Calculations on 189Os Mössbauer spectroscopy of OsK₂CsO₄ (I4̄m2) with DFT (r2SCAN) yield an Os Mössbauer isomer shift with respect to the ¹⁸⁹Ir source of -2.99 mm/s.

With r²SCAN+rVV10, we obtain for the 189Os Mössbauer spectrum of K2OsBr6 (C2/m) an Os Mössbauer isomer shift with respect to the ¹⁸⁹Ir source of 1.02 mm/s.

With r²SCAN+rVV10, we obtain for the 189Os Mössbauer spectrum of OsSe2 (C2/m) an Os Mössbauer isomer shift with respect to the ¹⁸⁹Ir source of 0.56 mm/s.

With DFT (r2SCAN), we obtain for 189Os Mössbauer spectroscopy of OsNi₂Li₃O₆ (C2/m) an Os Mössbauer isomer shift with respect to the ¹⁸⁹Ir source of -0.17 mm/s.

Calculations on the 189Os Mössbauer spectrum of K5OsO6 (C2/m) with DFT (r2SCAN) yield an Os Mössbauer isomer shift with respect to the ¹⁸⁹Ir source of -1.69 mm/s.